According to r²SCAN+rVV10, amorphous 71Al2O3-29Na2O (mol%) (remark: a learned potential made the glass) has an average Born dynamical charge of aluminum of 2.53 e, an average Born dynamical charge of sodium of 1.07 e and an average Born dynamical charge of oxygen of -1.74 e.

At the r²SCAN+rVV10 level, amorphous 87SiO2-8.5Al2O3-4.5Na2O (mol%) (remark: a learned potential made the glass; the cells have voids) shows an average Born dynamical charge of aluminum of 2.64 e, an average Born dynamical charge of sodium of 1.11 e, an average Born dynamical charge of oxygen of -1.61 e and an average Born dynamical charge of silicon of 3.13 e.

At the r²SCAN+rVV10 level, amorphous Sn54Mg26Ga20 oxide (remark: a learned potential made the glass) shows an average Born dynamical charge of gallium of 2.98 e, an average Born dynamical charge of magnesium of 2.15 e, an average Born dynamical charge of oxygen of -2.01 e and an average Born dynamical charge of tin of 3.97 e.

At the r²SCAN+rVV10 level, amorphous 26Al2O3-18.7P2O5-37.4SiO2-17.9B2O3 (mol%) (remark: a learned potential made the glass) shows an average Born dynamical charge of aluminum of 2.78 e, an average Born dynamical charge of boron of 2.19 e, an average Born dynamical charge of oxygen of -1.58 e, an average Born dynamical charge of phosphorus of 3.52 e and an average Born dynamical charge of silicon of 3.23 e.